Simulation summary

Formula  Space group  Method  Remark  Average electron effective mass [m0]
Rb2YCu3F12  C2  r2SCAN  -  18.00
C10H6Ga2F4N4  C2/m  rVV10  doubtful  2.35
UY3Li4Te8  R-3m  r²SCAN+rVV10  -  0.43
SrHSeBr  P63mc  r2SCAN  -  0.47